Computed values

| compound | space group | system | functional | remark | surface energy γ [J/m²] |
|---|---|---|---|---|---|
| BaSr₂Sn₃O₉ | #5 | (201) slab | r2SCAN+rVV10 | - | 1.51 |
| CaBr4 | P-1 | (111) surface | r²SCAN | - | 0.12 |
| NaIn5S8 | R-3m | (10-11) surface | r2SCAN+rVV10 | - | 0.29 |
| Nb₃Mn₇FeIn | #156 | (101̄0) slab | r²SCAN | - | 1.98 |
| michenerite (BiPdTe) | - | (211) slab | r²SCAN | - | 0.61 |
| Th₇ZrN₈H₈ | #216 | (111) slab | r²SCAN | may be polar | 1.53 |
| monoclinic RbTaO3 | C2/m | (001) surface | r²SCAN | may be polar | 1.04 |
| Mn₂TiSi | #225 | (331) slab | r²SCAN | - | 2.10 |